We ran r²SCAN on monoclinic Al4CO4 (Cc, No. 9) and found that its net moment per formula unit is 0.00 μB.